{"compound": "SrBiFeSnO6", "space_group": "R3", "method": "r2SCAN", "remark": "not the ground state", "total spin moment [μB/formula unit]": 5.0}
{"compound": "Cd3PCl3", "space_group": "P-3m1", "method": "r2SCAN+rVV10", "total spin moment [μB/formula unit]": 0.00}
{"compound": "CoTaTe2", "space_group": "P3m1", "method": "r2SCAN+rVV10", "total spin moment [μB/formula unit]": 0.00}
{"compound": "HfCrC", "space_group": "P3m1", "method": "WC", "remark": "another spin order may be lower", "total spin moment [μB/formula unit]": 0.92}
{"compound": "inverse Heusler Mn2NiGa", "space_group": "F-43m", "method": "PBEsol", "remark": "doubtful", "total spin moment [μB/formula unit]": 1.35}
{"compound": "YMg4Nb3", "space_group": "P4/mmm", "method": "r2SCAN", "total spin moment [μB/formula unit]": 0.00}
{"compound": "Na2AgTl", "space_group": "Cmcm", "method": "r2SCAN", "total spin moment [μB/formula unit]": 0.00}
{"compound": "GdIr2B2", "space_group": "Fddd", "method": "PBE", "total spin moment [μB/formula unit]": 0.00}